First-principles data

- Co<sub>3</sub>OF<sub>5</sub> (Pmn2<sub>1</sub>): r²SCAN+U V<sub>zz</sub> at the O nucleus -3.87 ×10²¹ V/m², EFG asymmetry (O) 0.06, absolute value of the nuclear quadrupole coupling constant of oxygen 2.40 MHz, highest zero-field quadrupole resonance frequency of the O nuclei 0.719 MHz
- Li<sub>4</sub>SnSb<sub>2</sub> (R-3m): r2SCAN V<sub>zz</sub> at the Sn nucleus -0.47 ×10²¹ V/m², EFG asymmetry (Sn) 0.00, V<sub>zz</sub> at the Sb nucleus 1.34 ×10²¹ V/m², EFG asymmetry (Sb) 0.00, absolute value of the nuclear quadrupole coupling constant of antimony 17.5 MHz, highest zero-field quadrupole resonance frequency of the Sb nuclei 5.26 MHz
- Y<sub>2</sub>MgRu (P4/mmm): r2SCAN V<sub>zz</sub> at the Ru nucleus 3.80 ×10²¹ V/m², EFG asymmetry (Ru) 0.00, absolute value of the nuclear quadrupole coupling constant of ruthenium 42.3 MHz, highest zero-field quadrupole resonance frequency of the Ru nuclei 12.7 MHz